{"formula": "SnIr2O6", "sg": "P-31m", "xc": "r2SCAN+rVV10", "remark": "the magnetic order is undecided", "magnetic moment [μB per formula unit]": 2.00}
{"formula": "CoAg", "sg": "P-6m2", "xc": "GGA-PBEsol", "remark": "another spin order may be lower", "magnetic moment [μB per formula unit]": 1.72}
{"formula": "Mn3CoIn4", "sg": "P4/mmm", "xc": "rSCAN", "remark": "another spin order may be lower", "magnetic moment [μB per formula unit]": 10.68}
{"formula": "Gd2Ni2O5", "sg": "Pnnm", "xc": "r2SCAN+U", "magnetic moment [μB per formula unit]": 0.00}
{"formula": "Ag2SnS2Cl2", "sg": "R-3m", "xc": "r²SCAN", "magnetic moment [μB per formula unit]": 0.00}
{"formula": "Sr16Ca7HfGeW7O48", "sg": "P1", "xc": "r2SCANh", "magnetic moment [μB per formula unit]": 0.00}
{"formula": "Zn2PI", "sg": "P-4m2", "xc": "r²SCAN", "magnetic moment [μB per formula unit]": 0.00}
{"formula": "ThRu", "sg": "Cmcm", "xc": "r2SCAN+rVV10", "magnetic moment [μB per formula unit]": 0.00}